Calculated properties

compound & space group & method & remark & energy of formation [eV/atom] \\
\hline
trigonal Cr2YCsO8 & P-3m1, #164 & DFT (r2SCAN) & - & -2.4 \\
monoclinic SnSi4C3Ge2 & Cm, #8 & PET-OMAD-S (machine-learned potential) & - & 0.2 \\
orthorhombic ordered MgAs0.5P0.5 & P2_12_12_1, #19 & DFT (r2SCAN) & - & -0.6 \\
orthorhombic ordered NiSn0.5Ge0.5 & Pbcm, #57 & DFT (r2SCAN) & - & -0.2 \\
monoclinic C10H12F8 & P2_1/c, #14 & r2SCAN+rVV10 & - & -0.8 \\
orthorhombic Ga2CoHf & Cmcm, #63 & r2SCAN+rVV10 & doubtful: it includes the strain energy of another functional's geometry & -0.5 \\
tetragonal Pd14FeTi & P4/mmm, #123 & DFT (r2SCAN) & - & -0.2 \\
tetragonal InZrSc2 & P4/mmm, #123 & RPA@r2SCAN & - & -0.3 \\